Simulation summary

crystal & symmetry & method & result \\
\hline
CuTeTl & Pnma & r²SCAN & conventional cell volume (12 atoms) 331.2 Å³ \\
Sr2HfZrO6 & Fm-3m & r²SCAN & unit-cell volume 564.8 Å³; number of formula units Z 4 \\
SnGe4Si7 & P3m1 & PET-MAD-S 1.6 (machine-learned potential) & unit-cell volume (Z = 1) 264.7 Å³ \\
AlAsIn$_3$Sb$_3$ & Pmmm & LDA & unit cell volume 199.6 Å³; number of atoms in the cell 8 \\
Nb$_2$Ru & I4/mmm & rMS-RPBEl & conventional cell volume (Z = 2) 98.77 Å³ \\
Cd$_2$O$_4$Pt & Pbam & HSE & unit-cell volume 170.5 Å³; number of atoms in the cell 14 \\
LiMgO$_4$V & Cmcm & LDA+U & unit cell volume 291.2 Å³; number of formula units Z 4; volume per atom 10.40 Å³ \\
ε-GaTe & P-6m2 & LDA & volume of the unit cell (Z = 4) 233.9 Å³; volume per atom 29.24 Å³ \\
GeLi$_4$O$_8$SiZn$_2$ & Pm & vdW-DF & unit-cell volume 180.5 Å³; number of atoms in the cell 16 \\
Cd$_6$SSe$_4$Te & P3m1 & Stillinger-Weber (force field) & volume of the conventional unit cell (Z = 1) 337.7 Å³ \\
Pt2Ag & P-3m1 & EAM (force field) & unit cell volume 46.02 Å³; number of atoms in the cell 3 \\
Ni$_3$RuSc$_4$ & Im-3m & r²SCAN & conventional cell volume (Z = 2) 252.6 Å³ \\
Mo$_2$NbTi$_2$ & I4/mmm & r²SCAN & unit cell volume (10 atoms) 165.5 Å³ \\
Ag(C4H4N2)(NO2) & C2/c & r2SCAN+rVV10 & unit cell volume 570.1 Å³; number of formula units Z 4 \\
Pd5SnAs2 & Immm & r²SCAN & unit cell volume (16 atoms) 271.3 Å³ \\
Ba$_2$Se$_5$Te & Pmmn & r²SCAN & cell volume V 476.3 Å³; number of atoms in the cell 16 \\
orthorhombic BaBr$_2$ & Pnma & r2SCAN+rVV10 & unit-cell volume 403.0 Å³; number of atoms in the cell 12; volume per atom 33.58 Å³ \\
MoSi$_2$ & C222 & GGA-PBE & unit cell volume 406.5 Å³; number of formula units Z 10 \\
BiBr$_{12}$Cs$_4$Ta & P-3m1 & GGA-PBEsol & unit-cell volume 659.5 Å³; number of formula units Z 1 \\
AuBaLaS$_2$Se & Cmcm & HSE & cell volume V 659.4 Å³; number of formula units Z 4 \\
LuYAl2O6 & P4/mmm & GGA-PBEsol & cell volume V (10 atoms) 98.59 Å³; volume per atom 9.860 Å³ \\
ClI$_3$Sb$_4$Se$_4$ & Cm & HSE06+D3(BJ) & cell volume 720.7 Å³; number of atoms in the cell 24 \\
Pd$_5$Re & Cmmm & r²SCAN & cell volume (Z = 2) 176.9 Å³; volume per atom 14.74 Å³ \\
OSc$_2$Se & P4/mmm & GGA-PBE & volume of the unit cell (Z = 1) 68.88 Å³ \\